Simulation summary

Within DFT (r2SCAN), Zn5Al2S8 (I-4m2, tetragonal) is found to have a volume of the conventional unit cell (Z = 2) of 601.5 Å³ and a volume per atom of 20.05 Å³.